Calculated properties

## alpha-Zn3V2O8
r²SCAN results
√⟨u_a²⟩ of Zn at 298 K: 0.080 Å
square root of the b-axis mean-square displacement of Zn at 298 K: 0.093 Å
root-mean-square displacement of zinc along the c axis at 298 K: 0.081 Å
√⟨u_a²⟩ of V at 298 K: 0.071 Å
square root of the b-axis mean-square displacement of V at 298 K: 0.063 Å
root-mean-square displacement of vanadium along the c axis at 298 K: 0.065 Å

## BaSc2F8 (space group C2/m)
r²SCAN results
√⟨u_a²⟩ of Ba at 298 K: 0.088 Å
square root of the b-axis mean-square displacement of Ba at 298 K: 0.078 Å
root-mean-square displacement of barium along the c axis at 298 K: 0.078 Å
√⟨u_a²⟩ of Sc at 298 K: 0.070 Å
square root of the b-axis mean-square displacement of Sc at 298 K: 0.074 Å
root-mean-square displacement of scandium along the c axis at 298 K: 0.070 Å

## Mg3Nb2O8 (space group C2/m)
r²SCAN results
√⟨u_a²⟩ of Mg at 298 K: 0.079 Å
square root of the b-axis mean-square displacement of Mg at 298 K: 0.072 Å
root-mean-square displacement of magnesium along the c axis at 298 K: 0.072 Å
√⟨u_a²⟩ of Nb at 298 K: 0.057 Å
square root of the b-axis mean-square displacement of Nb at 298 K: 0.066 Å
root-mean-square displacement of niobium along the c axis at 298 K: 0.070 Å

## CaMnOSe (space group Cmc21)
r²SCAN results
√⟨u_a²⟩ of Ca at 298 K: 0.092 Å
square root of the b-axis mean-square displacement of Ca at 298 K: 0.107 Å
root-mean-square displacement of calcium along the c axis at 298 K: 0.096 Å
√⟨u_a²⟩ of Mn at 298 K: 0.109 Å
square root of the b-axis mean-square displacement of Mn at 298 K: 0.108 Å
root-mean-square displacement of manganese along the c axis at 298 K: 0.109 Å

## ordered Sr0.75Ca0.25Se (space group Cmmm)
r²SCAN+rVV10 results
√⟨u_a²⟩ of Sr at 298 K: 0.094 Å
square root of the b-axis mean-square displacement of Sr at 298 K: 0.095 Å
root-mean-square displacement of strontium along the c axis at 298 K: 0.094 Å
√⟨u_a²⟩ of Ca at 298 K: 0.101 Å
square root of the b-axis mean-square displacement of Ca at 298 K: 0.101 Å
root-mean-square displacement of calcium along the c axis at 298 K: 0.103 Å

## Ga4TiO8 (space group C2/m)
r²SCAN results
√⟨u_a²⟩ of Ga at 298 K: 0.064 Å
square root of the b-axis mean-square displacement of Ga at 298 K: 0.058 Å
root-mean-square displacement of gallium along the c axis at 298 K: 0.065 Å
√⟨u_a²⟩ of Ti at 298 K: 0.090 Å
square root of the b-axis mean-square displacement of Ti at 298 K: 0.075 Å
root-mean-square displacement of titanium along the c axis at 298 K: 0.077 Å

## KLiSi2O5 (space group P21)
r²SCAN results
√⟨u_a²⟩ of K at 298 K: 0.158 Å
square root of the b-axis mean-square displacement of K at 298 K: 0.124 Å
root-mean-square displacement of potassium along the c axis at 298 K: 0.158 Å
√⟨u_a²⟩ of Li at 298 K: 0.103 Å
square root of the b-axis mean-square displacement of Li at 298 K: 0.112 Å
root-mean-square displacement of lithium along the c axis at 298 K: 0.114 Å

## 2H-CrSe2
r²SCAN+rVV10 results
root-mean-square displacement of chromium along the c axis at 298 K: 0.089 Å
rms thermal displacement of Cr atoms normal to the c axis at 298 K: 0.081 Å
root-mean-square displacement of selenium along the c axis at 298 K: 0.088 Å
rms thermal displacement of Se atoms normal to the c axis at 298 K: 0.089 Å

## LiSr3RuO6 (space group R-3c)
r²SCAN results
root-mean-square displacement of lithium along the c axis at 298 K: 0.135 Å
rms thermal displacement of Li atoms normal to the c axis at 298 K: 0.160 Å
root-mean-square displacement of strontium along the c axis at 298 K: 0.077 Å
rms thermal displacement of Sr atoms normal to the c axis at 298 K: 0.076 Å
root-mean-square displacement of ruthenium along the c axis at 298 K: 0.061 Å
rms thermal displacement of Ru atoms normal to the c axis at 298 K: 0.059 Å